Calculated properties

When Pr2H2I3Br (P3m1) is calculated with r2SCAN+rVV10, the ab-plane hole mass is 1.4 m_0 and the hole effective mass along [001] is 2.0 m_0.

We ran r2SCAN on Mg4MnPt5 (P4/mmm) and found that its plasma energy is 5.03 eV, its root mean square (RMS) electron velocity on the Fermi surface is 8.12 ×10⁵ m/s, its figure of merit ρ0λ is 17.0 ×10⁻¹⁶ Ω m², its min. plasma freq. is 4.48 eV, its maximum plasma frequency is 5.29 eV and its best-axis ρλ is 16.1 ×10⁻¹⁶ Ω m².

We ran r2SCAN+rVV10 with HSE06 band edges on a BaO2(001)/hexagonal Si3N4(10-10) junction and found that its valence band discontinuity ΔEv (positive if higher in BaO2) is 0.04 eV and its conduction band discontinuity ΔEc (positive if higher in BaO2) is -1.90 eV.

When Rb2(NH2)Cl (P2_1/m) is calculated with a learned potential, harmonic, on a structure that the potential relaxed and DFT didn't, the lowest zone-center optical phonon frequency (MLIP, imaginary shown as negative) is 45 cm^-1, the highest Γ-point phonon frequency without LO-TO splitting (machine-learning potential) is 3451 cm^-1, the MLIP-predicted frequency of the softest cell-doubling mode (negative for an unstable mode) is 29 cm^-1, the largest imaginary phonon frequency from a machine-learning potential (given as negative, 0 if none) is 0 cm^-1, the upper limit of the phonon spectrum predicted by an ML potential is 3451 cm^-1 and the average phonon frequency from a machine-learning interatomic potential is 623 cm^-1.

When Ca2Mg3Ir2Ga (Cm) is calculated with r2SCAN, the L* (CIELAB colour) is 79, the color coordinate a* is 2, the CIELAB yellow-blue coordinate b* is 1 and the chroma in the CIE L*a*b* colour space is 2.

When Cu3NiS4 (I-42m) is calculated with r2SCAN, the nickel electric field gradient (Vzz) is -0.09 ×10²¹ V/m², the (Vxx − Vyy)/Vzz at the Ni site is 0.85, the Ni quadrupolar coupling constant CQ (absolute value) is 0.336 MHz, the highest Ni NQR frequency is 0.187 MHz, the sulfur electric field gradient (Vzz) is 2.22 ×10²¹ V/m² and the (Vxx − Vyy)/Vzz at the S site is 0.15.

When TiRh2Al5 (P2/m) is calculated with r2SCAN, the V/N is 14.6 Å^3/atom.

We ran r2SCANh on Na3Bi2(BO3)3 (P2_1/c) (remark: without LO-TO splitting) and found that its ω_max(Γ) is 1389 cm^-1.

When a random alloy of Zn0.25Mg0.75GeO3 (R-3) is calculated with r2SCAN, the mixing energy is -0.8 meV/atom, the regular-solution interaction parameter is -0.021 eV per shared site, the D_calc is 5.29 g cm⁻³ and the excess volume over the linear Vegard interpolation between end members is 0.0 %.

When a neutral Y-on-Te antisite (site 1 of 2) in Y4IrTe3 (Cmmm) (32-atom cell, from the pure elements) is calculated with SevenNet-l3i5 (machine-learned potential), the defect formation energy is 4.06 eV.

We ran r2SCAN on Zr3Al (Pm-3n) and found that its computed Eg is 0.00 eV. In experiments on Zr3Al (Pm-3m), the band gap is 0 eV (a metal, no gap).

When K2CdPu3O12 (P-1) is calculated with r2SCAN+U, the total spin magnetization with SOC is 1.86 μB per formula unit.